Calculated properties

r2SCAN+rVV10 gives Ba3GaSb3 (Pnma, orthorhombic) a hull distance of 54 meV/atom, an atomisation energy per atom of 3.65 eV atom⁻¹, a density of 5.35 g/cm³ and a formation energy with SOC of -1.072 eV atom⁻¹. As measured, Ba3GaSb3 (orthorhombic, Pnma) has a density of 5.28 g/cm³ (calculated from X-ray cell).
r2SCAN+rVV10 predicts that C8H14O6 (P21) has a hull distance of 184 meV/atom, an atomisation energy per atom of 4.51 eV atom⁻¹ and a density of 1.46 g/cm³.